Simulation summary

At the DFT-HSE06 level, rhombohedral CoAu$_{2}$AgIn$_{2}$ (space group #160) (remark: another spin order may be lower) shows a total spin moment per formula unit of 2.22 μB.
According to DFT-HSE06, tetragonal In$_{2}$FeF$_{4}$ (space group #139) (remark: other calculations of this phase find no net moment) has a total spin moment per formula unit of 4.01 μB.
At the DFT-HSE06 level, orthorhombic Cs$_{2}$RbMnO$_{4}$ (space group #44) shows a total spin moment per formula unit of 2.0 μB.
At the DFT-r2SCAN level, Na4Ca4Mn8Sn3Sb5 (space group Pmm2) shows a total spin moment per formula unit of 0.01 μB.
According to DFT-r2SCAN, tetragonal Ni$_{3}$Ru$_{2}$Al$_{6}$ (space group #139) has a total spin moment per formula unit of 0.00 μB.
At the DFT-r2SCAN level, orthorhombic molybdenum diphosphide (space group #36) shows a total spin moment per formula unit of 0.00 μB.
According to DFT-r2SCAN, orthorhombic CsHoSiS$_{4}$ (space group #19) (remark: 4f moments left out) has a total spin moment per formula unit of 0.00 μB.
At the r2SCAN+rVV10 level, CsGaTe2 (space group I-42d) shows a total spin moment per formula unit of 0.00 μB.